Simulation summary

crystal  space group  system  theory  remark  result
As1 Sb2 Se4  R-3m  -  r2SCAN+SOC  -  computed band gap E_g 0.00 eV
Al1 In4 Ti5(101) surface  P4/mmm  11.6 Å film  DFT-r2SCAN  -  density of states N(E) averaged over approximately E_F ± 0.2 eV 0.818 states/eV per atom
In1 Pd1 Pt1 Y1  F-43m  -  DFT-HSE06  -  lowest q = 0 optical phonon frequency ν_opt (minus sign if imaginary) 63.95 cm^-1
melt-quenched amorphous (ZrO2)0.523(HfO2)0.314(Ta2O5)0.099(Al2O3)0.064  -  -  r2SCAN with HSE06's shift  a learned potential made the glass  computed Tauc optical gap 4.968 eV; optical constant n at 633 nm 2.093
lithium hexafluoroantimonate(V)  R-3  vacant F site (Vac(F))  r2SCAN with HSE06 band edges  -  300 K emission peak width (FWHM) for capture of a VBM hole by the 0 charge state 0.88 eV
Au2 Ca8 Rh1  C2/m  -  DFT-r2SCAN  -  D(E_F) with spin-orbit interaction 0.83 per eV per atom
ZnPdF6(0001) [R-3]/AlF3(0001) [R-3c]  -  -  r2SCAN+rVV10  -  W_sep 1.97 J/m^2; minimum interfacial distance 1.84 Å; dipole-induced potential shift at the interface -1.33 eV
Al1 Sc3 Zn3  Imm2  -  DFT-r2SCAN  -  modulus of rigidity 54.5 GPa; elastic modulus (E) 134 GPa; Poisson's ratio ν 0.23; density ρ 4.58 g/cm^3; bulk modulus 79.5 GPa; elastic anisotropy (universal index) 0.47
Ga1 S5 Sb1 Sr2  Cmc2_1  -  DFT-r2SCAN  -  Ga-site V_zz -3.54 ×10²¹ V/m²; EFG asymmetry parameter η at the Ga site 0.20; magnitude of e²qQ/h at the Ga site 14.6 MHz; highest Ga NQR frequency 7.36 MHz; Sb-site V_zz -17.4 ×10²¹ V/m²; EFG asymmetry parameter η at the Sb site 0.06
La(0001) [P6_3/mmc]/Ca2SnO4(010) [Pbam]  -  -  r2SCAN+rVV10  -  minimum interfacial distance 2.28 Å; dipole-induced potential shift at the interface -0.254 eV
Hf2 Ru1 Si2  Immm  -  DFT-r2SCAN  -  avg. Bader vol. (Hf) 14.1 Å³; avg. Bader vol. (Ru) 20.2 Å³; avg. Bader vol. (Si) 16.3 Å³
Mn4 Ta1 Zn1  F-43m  -  DFT-r2SCAN  -  log-log slope of magnetic moment versus volume 2.11; bulk modulus 123 GPa